Simulation summary

Within r2SCAN, tetragonal TaVMn2Ir2Al2 (P-4m2, tetragonal) is found to have an EFG asymmetry parameter η at the Ta site of 0.00, a principal EFG component V_zz at the V site of 0.08 ×10²¹ V/m² and an EFG asymmetry parameter η at the V site of 0.00.